LiMgAlIrO6 (space group C2, monoclinic) was studied in r²SCAN, where its unit cell volume (20 atoms) equals 218.8 Å³. Within r²SCAN+rVV10, Cu4(SO4)Te (space group P213, cubic) is found to have a unit cell volume (Z = 4) of 566.4 Å³. Within r²SCAN, Ca2Ga3Al (space group P3m1, trigonal) is found to have a unit cell volume of 128.0 Å³ and a number of atoms in the cell of 6. Ba2TaSnO6 (space group P4/mmm, tetragonal) was studied in LDA, where its unit cell volume equals 144.8 Å³, its number of formula units Z equals 1 and its volume per atom equals 14.48 Å³. Zr3NiPdAuAl3 (space group P-6) was studied in r²SCAN, where its unit cell volume (Z = 1) equals 156.4 Å³. α-ZrSi was studied in r²SCAN, where its unit cell volume equals 141.3 Å³ and its number of formula units Z equals 4. Within MACE-MPA-0 (machine-learned potential), Zn3CdAs8 (space group P-3m1, trigonal) is found to have a unit cell volume of 246.9 Å³ and a number of formula units Z of 1. V2W (space group P-3m1, trigonal) was studied in r²SCAN, where its unit cell volume equals 42.41 Å³ and its number of formula units Z equals 1. Within r²SCAN+D4, C8H24Ga2N2 (space group P21/c) is found to have a unit cell volume (72 atoms) of 641.1 Å³. cubic double perovskite Pb2MgWO6 was studied in GGA-PBEsol, where its unit cell volume (Z = 4) equals 502.3 Å³. InAgO (space group P4/mmm, tetragonal) was studied in GGA-PBE, where its unit cell volume (Z = 1) equals 54.43 Å³ and its volume per atom equals 18.14 Å³. Within PBE+D3(BJ), Sc2CuS3Se (space group P-6m2, hexagonal) is found to have a unit cell volume of 146.3 Å³, a number of atoms in the cell of 7 and a volume per atom of 20.89 Å³.